| Crystal | System | Theory | Remark | Shift of the electron barrier (doped less clean) [eV] |
|---|---|---|---|---|
| Ge substituting for Si at the Ti₅Si₃(101̄1)/Si(001) interface | 1.69×10¹⁴ per cm² | HSE06 hybrid DFT | an idealized interface; the same calculation in r2SCAN failed its lab check | -0.02 |
| B substituting for Si at the NiSi(212)/Si(001) interface | 0.56×10¹⁴ per cm² | r2SCAN meta-GGA | the Fermi level reaches a band edge; an idealized interface; this method failed its lab check | 0.06 |
| Ge substituting for Si at the TiSi(010)/Si(110) interface | 0.8×10¹⁴ per cm² | r2SCAN meta-GGA | an idealized interface; this method failed its lab check | 0.00 |